Calculated properties

tetragonal La5Zn2Sb [I4/mcm] / r²SCAN / magnetic moment: 0.08 μB per atom
YHf2Cu2 [I4/mmm] / r²SCAN / magnetic moment: 0.00 μB per atom
orthorhombic Fe14CoNi [Cmmm] / r²SCAN / magnetic moment: 2.50 μB per atom
hexagonal Gd5Sb3 [P6_3/mcm] / r2SCAN+rVV10 / magnetic moment: 4.82 μB per atom